optPBE-vdW run on BaBi₂O₆ (space group Fddd), (010)-oriented surface, 4.0 Å film finished: surface EA = 5.35 eV
r2SCAN+rVV10 run on In₂SeS, free-standing 2D crystal, two layers, parallel, S over a hollow (remark: doubtful) finished: EA = 4.40 eV
r2SCAN+D3(BJ)-ATM run on Rb₂AgRhCl₆ (space group P3̄m1), (112̄0)-oriented surface, 10.4 Å film finished: surface EA = 4.53 eV
HSE run on AgBiS₂ (silver bismuth sulfide) (space group R3̄m), (0001)-oriented surface, top layer half a plane of Ag, then S, from the bulk band edges finished: surface EA = 3.69 eV